DFT results

1. Ru3As7P5 in No. 1: DFT-r2SCAN lowest optical phonon at the zone centre (negative if imaginary) 125.2 cm⁻¹
2. SrMn2As2 (101) in No. 139, As-terminated, with Mn beneath: DFT-r2SCAN filled surface states above valence top 0.11 eV, tensile surface stress averaged over directions 0.2 N/m
3. SiSeS in No. 14, temperature: 300: HSE06+D3 lattice thermal conductivity along c at 300 K by the Boltzmann equation in HSE06 6.30 W/(m K)
4. TaWN (100) in No. 129, 6.1 Å film: r2SCAN+SOC density of states within about 0.2 eV of the Fermi level 0.619 states/eV per atom
5. CaGa2O4 in No. 40, holes in the valence band: r2SCAN+SOC Seebeck coefficient at 300 K (doping 1e+18 per cm³) 557 μV/K, Seebeck coefficient at 300 K (doping 1e+19 per cm³) 360 μV/K, Seebeck coefficient at 300 K (doping 1e+20 per cm³) 176 μV/K, Seebeck coefficient at 300 K (doping 1e+21 per cm³) 54 μV/K
6. Cs2Ce3S6 in No. 12: r2SCAN+rVV10 electrons per atom (filled shells, Cs 5p) 6.0, band centre from the Fermi level (filled shells, Cs 5p) -8.87 eV, electrons per atom (filled shells, Ce 5d) 1.9, electrons per atom (filled shells, Ce 4f) 1.1, band centre from the Fermi level (filled shells, Ce 4f) -0.65 eV, electrons per atom (filled shells, S 3p) 4.7
7. Ba2ZnSbP in No. 11, holes in the valence band: r2SCAN+SOC (remark: The undoped crystal's own electrons and holes change the coefficient by 10 μV/K or more up to 10¹⁸ per cm³ at 600 K and up to 10¹⁹ at 900 K, and the second set's often at heavier doping and lower temperature too. Those values hang on the gap, and on giving electrons and holes the same relaxation time. r2SCAN usually makes a gap too narrow. HSE06 gives these bands a gap of 0.92 eV) Seebeck coefficient at 600 K (doping 1e+18 per cm³) 477 μV/K, Seebeck coefficient at 600 K (doping 1e+19 per cm³) 298 μV/K, Seebeck coefficient at 600 K (doping 1e+20 per cm³) 129 μV/K
8. SrTiO3/LaGaxY1−xO3 (x = 0.75) interface, pseudomorphic on LaGa0.75Y0.25O3(001): a dielectric-dependent hybrid+SOC (remark: this method failed a lab check: barrier for electrons) electron barrier from the first layer into the second 2.511 eV
9. Zr2Ir2Al in No. 71: DFT-r2SCAN (remark: metallic, and in good metals electrons carry most of the heat) bulk over shear modulus 3.49, longitudinal sound speed 4.84 km/s, transverse sound speed 2.20 km/s, mean sound speed 2.48 km/s, Debye temperature 282 K, minimum lattice thermal conductivity 0.75 W/(m K)
10. Sc6Sn2CN in No. 123: DFT-r2SCAN field gradient Vzz (Sn) -0.09 ×10²¹ V/m², field gradient's asymmetry (Sn) 0.00, field gradient Vzz (C) 0.01 ×10²¹ V/m², field gradient Vzz (N) -0.17 ×10²¹ V/m², field gradient's asymmetry (N) 0.00, quadrupole coupling size (N) 0.082 MHz
11. Rb3LaTe2O9 in P63/mmc: DFT-r2SCAN field gradient Vzz (La) 3.70 ×10²¹ V/m², field gradient's asymmetry (La) 0.00, quadrupole coupling size (La) 18.4 MHz, highest NQR line (La) 3.94 MHz, field gradient Vzz (Te) 2.51 ×10²¹ V/m², field gradient's asymmetry (Te) 0.00
12. amorphous Zr53B25Nb22: DFT-r2SCAN (remark: a learned potential made the glass) harmonic heat capacity (100 K) 0.189 J/(g K), harmonic heat capacity (150 K) 0.241 J/(g K), harmonic heat capacity (200 K) 0.272 J/(g K), harmonic heat capacity (250 K) 0.292 J/(g K), harmonic heat capacity (300 K) 0.306 J/(g K), harmonic heat capacity (400 K) 0.322 J/(g K)
13. TiRuIrAl in No. 216: DFT-r2SCAN mean phonon frequency (Ti) 275 cm-1, mean phonon frequency (Ru) 200 cm-1, mean phonon frequency (Ir) 145 cm-1, mean phonon frequency (Al) 319 cm-1
14. CsYZnTe3 in No. 63: DFT-r2SCAN bulk modulus 20 GPa
15. VFe8 in No. 139: DFT-PBEsol (remark: doubtful) density of states within about 0.2 eV of the Fermi level 0.699 states/eV per atom, spin polarisation near the Fermi level 20.77 %, largest spin moment on one atom 2.177 μB
16. Mo3Ir in No. 223, Ir-site Pd, 1 in 8: DFT (LDA) density of states within about 0.4 eV of the Fermi level 1.090 states/eV per atom